DFT results

With r²SCAN, we obtain for Y$_{2}$PdPt [Pmc2$_{1}$, no. 26] a states at the Fermi level per eV per atom of its element (Y 4d) of 0.80, a states at the Fermi level per eV per atom of its element (Pd 4d) of 0.097 and a states at the Fermi level per eV per atom of its element (Pt 5d) of 0.12.

Calculations on Y2CrN [R-3m] with r²SCAN (remark: doubtful) yield a lattice constant c of 23.81 Å.

With r²SCAN, we obtain for AgAlSiS$_{4}$ [I-4, no. 82] an isochoric specific heat at 298 K of 0.509 J/(g K).

Calculations on skutterudite Sn$_{3}$Ir$_{2}$Se$_{3}$ [R-3, no. 148] with GW (G₀W₀@r²SCAN) yield a calculated band gap of 1.13 eV.